With HSE06+SOC, we obtain for hole transport in Ti2HfBa3O9 [P-3m1, trigonal] a thermoelectric power at 900 K and a carrier density of 1e+18 cm⁻³ of 848 μV/K, a thermoelectric power at 900 K and a carrier density of 1e+19 cm⁻³ of 650 μV/K, a thermoelectric power at 900 K and a carrier density of 1e+20 cm⁻³ of 452 μV/K and a thermoelectric power at 900 K and a carrier density of 1e+21 cm⁻³ of 254 μV/K.